{"compound": "Sc2Se3", "space_group": "C2/m, No. 12", "system": "substitutional nitrogen on the selenium site (N_Se), most favourable growth environment for this defect, position 4i, (x, y, z) = (0.26, 0, 0.75)", "method": "r2SCAN with HSE06 band edges", "energy of defect formation with the Fermi level at the gap centre [eV]": 1.40}
{"compound": "Hf2TaPt9", "space_group": "P4/mmm, No. 123", "system": "neutral vacancy on the platinum sublattice (V_Pt) (site 2 of 4), 24-atom simulation cell, with respect to the elemental phases", "method": "GGA-PBEsol", "formation energy [eV]": 2.09}
{"compound": "YMgO", "space_group": "Cmce, No. 64", "method": "r²SCAN", "bulk modulus K [GPa]": 59}
{"compound": "vertical SnSe2/ZrS3 heterostructure of monolayers", "method": "HSE06 with r2SCAN's spin-orbit shift", "calculated E_g(bottom layer) [eV]": 2.01, "calculated E_g(top layer) [eV]": 1.45}
{"compound": "InSiCN", "space_group": "P3m1, No. 156", "method": "r²SCAN", "electron effective mass m* [mₑ]": 0.23}
{"compound": "KAgNpS3", "space_group": "Cmcm, No. 63", "method": "r²SCAN", "hole effective mass along the a axis [mₑ]": 2.0, "effective hole mass along the crystallographic c axis [mₑ]": 2.3, "m_h* (∥ b) [mₑ]": 14}
{"compound": "PtGaGe", "space_group": "F-43m, No. 216", "method": "r²SCAN", "electron occupation of the 5d subshell per platinum atom": 8.9, "DOS-weighted average of E − E_F over occupied Pt 5d states [eV]": -4.15, "electron occupation of the 4s subshell per gallium atom": 1.2, "DOS-weighted average of E − E_F over occupied Ga 4s states [eV]": -6.69, "electron occupation of the 4p subshell per gallium atom": 1.9, "DOS-weighted average of E − E_F over occupied Ga 4p states [eV]": -4.42}
{"compound": "SrSnO3", "space_group": "Imma, No. 74", "system": "substitutional cobalt on the tin site (Co_Sn), under the most favorable growth conditions for the defect", "method": "r2SCAN with HSE06 band edges", "remark": "further charges may be stable; The perfect crystal gains by a distortion that a defect or a carrier set off in another calculation, so it is probably unstable at 0 K, and these numbers are for the undistorted form", "energy of defect formation with the Fermi level at the gap centre [eV]": 1.49}
{"compound": "Na3Cu3P2", "space_group": "R-3m, No. 166", "method": "r²SCAN", "calculated minimum direct energy gap [eV]": 0.76}
{"compound": "La6MgSn2S14", "space_group": "P3, No. 143", "method": "r²SCAN", "remark": "without LO-TO splitting", "highest Γ-point phonon frequency [cm⁻¹]": 395}
{"compound": "Hf2TlC MAX phase", "system": "substitutional boron on the carbon site (B_C), substituted fraction x = 1/8", "method": "mBEEF", "N(E) within ~0.4 eV of E_F [states/eV per atom]": 0.293}
{"compound": "InB3P3As", "space_group": "Cm, No. 8", "system": "biaxial ε_∥ = +1%, (001) plane", "method": "GGA-PBEsol", "calculated E_gap [eV]": 0.00}
{"compound": "ZrPd7Al2", "space_group": "I4/mmm, No. 139", "method": "r²SCAN", "mean Zr Bader volume [Å3]": 12.6, "mean Pd Bader volume [Å3]": 19.5, "mean Al Bader volume [Å3]": 5.7}
{"compound": "Pd6InSb2", "space_group": "P-62m, No. 189", "method": "r²SCAN", "ε_2 at 0.5 eV excluding the intraband (Drude) term": 38, "ε_2 at 0.75 eV excluding the intraband (Drude) term": 50, "ε_2 at 1 eV excluding the intraband (Drude) term": 53, "ε_2 at 1.25 eV excluding the intraband (Drude) term": 49, "ε_2 at 1.5 eV excluding the intraband (Drude) term": 30, "ε_2 at 2 eV excluding the intraband (Drude) term": 18}
{"compound": "Cu2MgSiTe4", "space_group": "I-42m, No. 121", "system": "neutral vacancy on the magnesium sublattice (V_Mg), Mg-rich", "method": "r2SCAN+rVV10", "formation energy [eV]": 2.28}
{"compound": "Ti2NiRuSb2", "space_group": "I-42d, No. 122", "method": "HSE06+SOC", "intrinsic Seebeck coefficient along the a axis at 600 K [uV/K]": -91, "intrinsic Seebeck coefficient along the a axis at 900 K [uV/K]": -66, "undoped thermopower at 600 K with ∇T along c [uV/K]": 268, "undoped thermopower at 900 K with ∇T along c [uV/K]": 227}